{"formula": "NiZr2S4", "sg": "Fd-3m", "xc": "r²SCAN", "CIE L*": 60, "redness (a*)": 16, "color parameter b*": -5, "chroma in the CIE L*a*b* colour space": 17}
{"formula": "SrMgCu2As2", "sg": "P-3m1", "xc": "rMS-RPBEl", "formation energy [eV per atom]": -0.59}
{"formula": "Am2Bi", "sg": "I4/mmm", "xc": "r²SCAN+rVV10", "magnitude of the Bi spin magnetic moment with spin-orbit coupling [Bohr magnetons]": 0.15, "total spin magnetic moment with spin-orbit coupling [μB per formula unit]": 14.29}
{"formula": "Dy3Co11B4", "sg": "P6/mmm", "xc": "r²SCAN", "net moment of the non-4f electrons [μB per formula unit]": 10.36, "magnetisation excluding the 4f contribution [T]": 0.57}
{"formula": "CaOsO4", "sg": "Cmcm", "xc": "r²SCAN", "volume [Å3/atom]": 13.0}
{"formula": "MgCu2I4", "sg": "I-42m", "xc": "LDA", "calculated minimum direct band gap [eV]": 1.982}
{"formula": "Pd8AlTe2", "sg": "C2/m", "xc": "r²SCAN", "N_4d(EF) of Pd in states/(eV·Pd atom)": 0.27, "N_3p(EF) of Al in states/(eV·Al atom)": 0.27, "N_5s(EF) of Te in states/(eV·Te atom)": 0.048, "N_5p(EF) of Te in states/(eV·Te atom)": 0.50}
{"formula": "P63/mmc Ti(10-11) on Fm-3m ScAs(100)", "xc": "r²SCAN+rVV10", "W_sep [J m⁻²]": 2.99, "minimum interfacial distance [Å]": 2.59, "contact potential across the interface [eV]": -0.120}
{"formula": "CaLaPrZn", "sg": "I4/mmm", "xc": "PBEsol+SOC", "net spin moment [μB per atom]": 0.68}
{"formula": "FeZn13 on InGaP2(001)", "xc": "r²SCAN", "specific interfacial energy [J m⁻²]": 0.52}
{"formula": "C8H13NO3S", "sg": "P21", "xc": "r²SCAN+rVV10", "energy above the convex hull [meV per atom]": 159, "atomization energy per atom [eV per atom]": 4.50, "mass density [g cm⁻³]": 1.41}
{"formula": "TiPd3In", "sg": "C2/c", "xc": "r²SCAN", "density of states at the Fermi energy [per eV per atom]": 0.54}